Computed values

calcium erbium plutonium nitride (Ca₃Er₂PuN₆) (C2/m)
functional: r2SCAN shifted to the HSE06 gap
long-wavelength refractive index: 2.67
ε<sub>∞</sub>: 7.16
real refractive index (589 nm): 2.87
birefringence Δn at long wavelengths: 0.240
optical birefringence at 589 nm: 0.396
direct-transition absorption onset at α = 1 × 10⁴ cm⁻¹: 1.79 eV

C5H5CdCl3N4 (P21/c)
functional: r2SCAN+rVV10 shifted to the HSE06 gap
long-wavelength refractive index: 1.79
ε<sub>∞</sub>: 3.21
real refractive index (589 nm): 1.83
birefringence Δn at long wavelengths: 0.253
optical birefringence at 589 nm: 0.280
V-number: 27

iridium trifluoride (IrF<sub>3</sub>) (Fd-3m)
functional: r2SCAN shifted to the HSE06 gap
long-wavelength refractive index: 1.74
ε<sub>∞</sub>: 3.01
real refractive index (589 nm): 1.79
V-number: 17
direct-transition absorption onset at α = 1 × 10⁴ cm⁻¹: 3.59 eV
calculated absorption edge offset above E<sub>g</sub>: 0.10 eV

KLiSbCl6 (P-31c)
functional: r2SCAN+rVV10 shifted to the HSE06 gap
long-wavelength refractive index: 1.82
ε<sub>∞</sub>: 3.32
real refractive index (589 nm): 1.89
birefringence Δn at long wavelengths: 0.029
optical birefringence at 589 nm: 0.046
direct-transition absorption onset at α = 1 × 10⁴ cm⁻¹: 2.87 eV

Ba2Cu3ScO6 (P4/mmm)
functional: r2SCAN shifted to the HSE06 gap
long-wavelength refractive index: 2.21
ε<sub>∞</sub>: 4.87
real refractive index (589 nm): 2.33
birefringence Δn at long wavelengths: 0.342
optical birefringence at 589 nm: 0.449
direct-transition absorption onset at α = 1 × 10⁴ cm⁻¹: 3.45 eV

ScInW<sub>2</sub>O<sub>8</sub> (P-3m1)
functional: r2SCAN+U shifted to the HSE06 gap
long-wavelength refractive index: 1.92
ε<sub>∞</sub>: 3.67
real refractive index (589 nm): 1.97
birefringence Δn at long wavelengths: 0.029
optical birefringence at 589 nm: 0.024
V-number: 26

KNaTcBr<sub>6</sub> (P-31c)
functional: r2SCAN+rVV10 shifted to the HSE06 gap
long-wavelength refractive index: 1.95
ε<sub>∞</sub>: 3.80
real refractive index (589 nm): 2.07
birefringence Δn at long wavelengths: 0.010
optical birefringence at 589 nm: 0.019
V-number: 8.3

TlPb<sub>2</sub>NpCl<sub>8</sub> (Pmmm)
functional: r2SCAN+rVV10 shifted to the HSE06 gap
long-wavelength refractive index: 1.98
ε<sub>∞</sub>: 3.92
real refractive index (589 nm): 2.03
birefringence Δn at long wavelengths: 0.025
optical birefringence at 589 nm: 0.030
V-number: 26